CaPd6Bi4 (P-6m2) by r2SCAN meta-GGA -> computed electronic band gap Eg with SOC included 0.00 eV
Lu0.2Bi1.8Sn2O7 (Fd-3m), random mixed crystal by HSE06 hybrid DFT (remark: The cell didn't keep the structure that is given, since the atoms of one kind of site moved 0.35 Å together, so its values are those of a distorted form) -> computed electronic band gap Eg with SOC included 3.59 eV, computed lowest direct bandgap 4.42 eV
triclinic Ca(VO)2(PO4)2·4H2O (P1) by r2SCAN+U -> bulk-to-shear modulus ratio 2.08, longitudinal speed of sound 6.87 km/s, transverse elastic wave velocity vt 3.72 km/s, Debye sound velocity vD 4.15 km/s, ΘD 586 K, minimum lattice thermal conductivity 1.8 W/m·K
monoclinic CuAuI2 (Pm) by r2SCAN+rVV10 -> distance between the nearest copper and iodine atoms 2.58 Å, distance between the nearest copper and gold atoms 2.66 Å
cubic NaF(100)/orthorhombic perovskite BaTiO3(100) junction by r2SCAN+rVV10 with HSE06 band edges -> valence band offset ΔEv (positive if lower in the substrate) -2.22 eV, conduction band offset ΔEc (positive if lower in the substrate) 3.10 eV
Ba5Ga5As (P-6m2) by r2SCAN meta-GGA -> absorption cross section per particle volume (C_abs/V) for a small sphere immersed in water, 400 to 700 nm 15 μm²/μm³, absorption cross section per particle volume (C_abs/V) for a small sphere immersed in water, 700 to 1350 nm 3.5 μm²/μm³
tetragonal SnSi5 (I-4m2), +1.2% uniaxial strain along [110] by GFN1-xTB (tight binding) -> atomic volume 23 Å^3/atom
hexagonal Co6AgP4 (P-6m2) by r2SCAN meta-GGA -> enthalpy of formation -0.4 eV/atom
orthorhombic Y3GaS6 (Cmc2_1), (110) facet by r2SCAN+rVV10 -> surface energy σ 0.8 J/m^2
ReFeP (Pnma) by r2SCAN meta-GGA -> shear elastic modulus 176 GPa, Young's modulus of elasticity 444 GPa, Poisson ratio 0.26, ρ 13 g/cc, B 311 GPa, elastic anisotropy index Aᵁ 0.12
MnZn3O4 (P-43m) by HSE06 hybrid DFT -> atomic volume 12 Å^3/atom
hexagonal Sc5Bi3 (P6_3/mcm) by r2SCAN meta-GGA -> plasma energy 2.14 eV, Fermi velocity vF (rms) 2.64 ×10⁵ m/s, bulk resistivity × electron mean free path 31.1 ×10⁻¹⁶ Ω m², smallest intraband plasma frequency 1.82 eV, max. plasma freq. 2.67 eV, ρ × λ (best axis) 21.2 ×10⁻¹⁶ Ω m²
trigonal YIr2O6 (P-31m), double counting: following, bands: r2scan, kelvin: 600, wavelength: 633 by r2SCAN+DMFT at 600 K with a U on the anions (remark: as a metal, which may be false) -> paramagnetic gap from the DMFT optics calculation 0.0 eV, R(633 nm) from DMFT 6 %, DMFT-calculated linear absorption coefficient for 633 nm light 3.5 per μm, ∫σ_DMFT(ω)dω/∫σ_band(ω)dω for ħω below 0.5 eV 85 %, solar absorptivity of the planar metal surface from dynamical mean-field theory 82 %, visible light transmittance of a 10 nm metal film (DMFT) 94 %
rhombohedral In7PAs4Sb2 (R3m) by HSE06 hybrid DFT -> computed bandgap energy 0.0 eV
cubic Mg2SiO4 (Fd-3m) by r2SCAN + spin-orbit coupling -> spin splitting ΔEVB 0.00 meV, α (VB spin splitting) 0.00 eV Å, energy separation of the spin-split conduction bands 0.00 meV, spin-splitting strength α in the conduction band 0.00 eV Å
cubic K2TaCl6 (Fm-3m) by r2SCAN+rVV10 -> ∂Eg/∂p -64.2 meV/GPa, computed bandgap volume deformation potential αV 1.29 eV, computed aV (lowest direct gap) 0.40 eV, logarithmic volume derivative of the magnetic moment 0.04, B 20.2 GPa